Q: What does PBE give for monoclinic Ba3Ge2N2 (space group No. 11)?
A: The conventional cell volume is 369.0 Å³ and the number of atoms in the cell is 14.

Q: What does r2SCAN give for Y4Te3S4 (space group C2/m)?
A: The conventional cell volume (22 atoms) is 614.0 Å³ and the volume per atom is 27.91 Å³.

Q: What does r2SCAN give for tetragonal Lu2RuO5 (space group No. 84)?
A: The conventional cell volume (32 atoms) is 400.3 Å³.

Task: estimate the PBE result for Ag2In2GeSe6 (space group Cc).
Answer: conventional cell volume 1224 Å³ and number of atoms in the cell 44

Task: estimate the PET-OMAD-S (machine-learned potential) result for ScZr3C (space group Pm-3m).
Answer: conventional cell volume 95.88 Å³, number of atoms in the cell 5 and volume per atom 19.18 Å³

Task: estimate the PET-MAD-S 1.6 (machine-learned potential) result for tetragonal Mg2AlSn (space group No. 139).
Answer: conventional cell volume 165.8 Å³ and number of formula units Z 2

Q: What does HSE06 give for Zn2CdSe3 (space group I212121)?
A: The conventional cell volume (24 atoms) is 537.2 Å³.

Q: What does r2SCAN give for trigonal LaMg2Bi2 (space group No. 164)?
A: The conventional cell volume (5 atoms) is 154.8 Å³ and the volume per atom is 30.95 Å³.